First-principles data

AgZn$_2$ScO$_4$ (P$\bar{3}$m1), elements: metals by HSE06 -> formation energy E$_f$ of the most favorable swap defect between two different elements 1.21 eV
BaErCuS$_3$ (Cmcm) by r2SCAN (remark: another defect is cheaper) -> formation energy E$_f$ of the most favorable swap defect between two different elements 2.98 eV
Ir3Al4 (R-3m) by r2SCAN -> formation energy E$_f$ of the most favorable swap defect between two different elements 2.38 eV
GdCoSn2 (Cmcm) by r2SCAN -> formation energy E$_f$ of the most favorable swap defect between two different elements 2.03 eV
marcasite-type RuAs2 (Pnnm), elements: metals by r2SCAN -> formation energy E$_f$ of the most favorable swap defect between two different elements 5.72 eV
Os3As2S4 (P21/c) by r2SCAN -> formation energy E$_f$ of the most favorable swap defect between two different elements 5.60 eV
Na$_2$CuSb (Cmcm), elements: metals by r2SCAN+rVV10 -> formation energy E$_f$ of the most favorable swap defect between two different elements 1.24 eV
GdIrGe (Pnma) by r2SCAN -> formation energy E$_f$ of the most favorable swap defect between two different elements 1.95 eV
PbY2Te4 (C2/m), elements: metals by r2SCAN+rVV10 -> formation energy E$_f$ of the most favorable swap defect between two different elements 0.17 eV
Mn$_2$Co$_4$AlAs (I4$_1$/amd), elements: metals by r2SCAN -> formation energy E$_f$ of the most favorable swap defect between two different elements 0.25 eV
YAsS (Pnma), elements: metals by r2SCAN -> formation energy E$_f$ of the most favorable swap defect between two different elements 4.91 eV